DFT results

With r²SCAN+rVV10, we obtain for KLi3Pa2Se6 (C2/m, No. 12) a potassium electric field gradient (Vzz) of -1.27 ×10²¹ V/m², a potassium electric field gradient (EFG) asymmetry parameter of 0.50, an absolute value of the nuclear quadrupole coupling constant of potassium of 1.85 MHz and a highest NQR transition frequency for K of 0.964 MHz. Calculations on CsAlP2Se2S5 (C2, No. 5) with r²SCAN + spin-orbit coupling yield a spin-splitting energy ΔE (VB) of 38 meV, a spin splitting ΔCB of 0.00 meV and a spin-splitting parameter α of the conduction band of 0.18 eV Å.